Computed values

Formula & Space group & Method & Splitting between the top valence band and the next same-spin band [eV] \\
\hline
monoclinic Na2AgF4 & P21/c, No. 14 & r2SCAN meta-GGA & 0.00 \\
SrMg2MnH8 & P-3m1 & r2SCAN meta-GGA & 0.22 \\
rhombohedral BaSr7MnTi7O24 & R3m, No. 160 & r²SCAN+U & 0.00 \\
tetragonal Cs2TcI5Br & I4mm, No. 107 & r²SCAN+rVV10 & 0.03 \\
trigonal GdHoAg2O4 & P-3m1, No. 164 & r2SCAN meta-GGA & 0.00 \\
tetragonal Tl3Re2OCl10 & I4/mmm, No. 139 & r²SCAN+rVV10 & 0.15 \\
ScSnMoO6 & P42nm & r²SCAN+U & 0.66 \\
monoclinic Tl2Cr2GeS6 & C2/m, No. 12 & r2SCAN meta-GGA & 0.29 \\